First-principles data

| Formula | Space group | Functional | Result |
|---|---|---|---|
| In4AlS6 | Cc | r2SCAN+rVV10 | In 5s PDOS per atom integrated over occupied states 1.2; band center ε_5s − EF of occupied In states -5.69 eV; In 5p PDOS per atom integrated over occupied states 1.4; Al 3p PDOS per atom integrated over occupied states 1.6; S 3p PDOS per atom integrated over occupied states 4.6; band center ε_3p − EF of occupied S states -3.88 eV |
| Ba2Ag7Ga2 | C2/m | r2SCAN | Ga 4p PDOS per atom integrated over occupied states 2.8; band center ε_4p − EF of occupied Ga states -2.39 eV |
| Sc3Al2Ge4 | C2/m | r2SCAN | Sc 3d PDOS per atom integrated over occupied states 1.9; band center ε_3d − EF of occupied Sc states -2.28 eV; Al 3p PDOS per atom integrated over occupied states 2.1; band center ε_3p − EF of occupied Al states -5.00 eV; Ge 4s PDOS per atom integrated over occupied states 1.4; band center ε_4s − EF of occupied Ge states -8.83 eV |
| EuBi2O4Br | P4/mmm | r2SCAN | Bi 6p PDOS per atom integrated over occupied states 1.4; occupied Bi 6p band center relative to the valence band maximum -3.59 eV; O 2p PDOS per atom integrated over occupied states 4.9; occupied O 2p band center relative to the valence band maximum -2.48 eV; Br 4p PDOS per atom integrated over occupied states 5.5; occupied Br 4p band center relative to the valence band maximum -1.83 eV |
| K2PtTe2 | Immm | r2SCAN+rVV10 | Te 5p PDOS per atom integrated over occupied states 4.7; occupied Te 5p band center relative to the valence band maximum -2.27 eV |
| KMgAsI6 | P312 | r2SCAN+rVV10 | K 3p PDOS per atom integrated over occupied states 6.0; occupied K 3p band center relative to the valence band maximum -12.81 eV; As 4s PDOS per atom integrated over occupied states 2.0; occupied As 4s band center relative to the valence band maximum -9.79 eV; As 4p PDOS per atom integrated over occupied states 2.7; I 5p PDOS per atom integrated over occupied states 5.4 |
| Hf2NbFe | P4/mmm | r2SCAN | Hf 5d PDOS per atom integrated over occupied states 3.0; band center ε_5d − EF of occupied Hf states -2.02 eV; Nb 4d PDOS per atom integrated over occupied states 4.4; band center ε_4d − EF of occupied Nb states -1.62 eV; Fe 3d PDOS per atom integrated over occupied states 6.9; band center ε_3d − EF of occupied Fe states -1.59 eV |
| Y2Sc3Ge4 | Pnma | r2SCAN | Ge 4p PDOS per atom integrated over occupied states 3.2; band center ε_4p − EF of occupied Ge states -2.30 eV |
| ScZrGa2 | Amm2 | r2SCAN | Sc 3d PDOS per atom integrated over occupied states 1.7; band center ε_3d − EF of occupied Sc states -1.32 eV; Zr 4d PDOS per atom integrated over occupied states 3.0; band center ε_4d − EF of occupied Zr states -1.51 eV; Ga 4s PDOS per atom integrated over occupied states 1.1; band center ε_4s − EF of occupied Ga states -6.45 eV |
| AcCoIrO6 | P312 | r2SCAN+U | Co 3d PDOS per atom integrated over occupied states 7.1; occupied Co 3d band center relative to the valence band maximum -2.42 eV; Ac 6d PDOS per atom integrated over occupied states 0.9; occupied Ac 6d band center relative to the valence band maximum -3.78 eV; Ac 5f PDOS per atom integrated over occupied states 0.4; occupied Ac 5f band center relative to the valence band maximum -3.11 eV |
| C15H15NO4S | P-1 | r2SCAN+rVV10 | N 2p PDOS per atom integrated over occupied states 3.8; occupied N 2p band center relative to the valence band maximum -5.90 eV; S 3p PDOS per atom integrated over occupied states 1.4; occupied S 3p band center relative to the valence band maximum -7.65 eV |
| GeSe | Pmmn | r2SCAN | Ge 4s PDOS per atom integrated over occupied states 1.9; occupied Ge 4s band center relative to the valence band maximum -7.64 eV; Ge 4p PDOS per atom integrated over occupied states 1.9; Se 4p PDOS per atom integrated over occupied states 4.3; occupied Se 4p band center relative to the valence band maximum -3.85 eV |